Computed values

At the r2SCAN+rVV10 level, ScAl3N4 (010) [Cm] [wurtzite (11-20)]/CaF2 (111) [Fm-3m] shows a work of separation (WoS) of 0.97 J m-2, a shortest interatomic distance across the interface of 1.74 Å and an interface dipole of 0.71 eV.